| Formula | Case | Theory | Remark | Result | experiment |
|---|---|---|---|---|---|
| P in place of Si at the interface of Sc3Si5(11-20) on Si(001) | 1.12×10¹⁴ per cm² | r²SCAN | an idealized interface; this method failed its lab check | electron barrier 0.12 eV; hole barrier 0.65 eV | - |
| a-Tm0.7Sr0.3O1.35–GaN interface | - | r²SCAN with hybrid band edges | a learned potential made the glass; this method failed a lab check: barrier for electrons; 4f levels left out | electron barrier 1.682 eV | - |
| IrSi/diamond (110) Schottky contact | - | r²SCAN with HSE06 band edges | this method failed its lab check | electron barrier 4.34 eV; hole barrier 0.96 eV | - |
| MgIr2/AlN (10-10) Schottky contact | - | r²SCAN with HSE06 band edges | this method failed its lab check | electron barrier 3.17 eV; hole barrier 2.44 eV | - |
| CoSi2 on 6H-SiC(0001) | - | r²SCAN with HSE06 band edges | this method failed its lab check | electron barrier 1.18 eV; hole barrier 1.72 eV | CoSi2 on SiC (6H): Schottky barrier for electrons 0.96 eV (n-type, annealed at 500-900 C, I-V), Schottky barrier for holes 1.9 eV (p-type, annealed at 500-900 C, C-V) |
| a-Ga0.6Ti0.4O1.7–GaN interface | - | r²SCAN with hybrid band edges | a learned potential made the glass; this method failed a lab check: barrier for electrons | electron barrier 1.248 eV | - |
| Cmcm LaRh (010)/Pbam Ca2SnO4 (010) | - | r²SCAN+rVV10 with HSE06 band edges | this method failed a lab check: a barrier's change between two metals on one substrate | electron barrier 1.07 eV; hole barrier 3.41 eV | - |
| brookite-structured TiO2 (110)–Pt (111) interface | - | r²SCAN+rVV10 with HSE06 band edges | - | electron barrier 0.97 eV | Pt on TiO2: Schottky barrier for electrons 0.7 eV (film, nanostructure, Pt/TiO2 nanodiode in reaction gas, current-voltage) |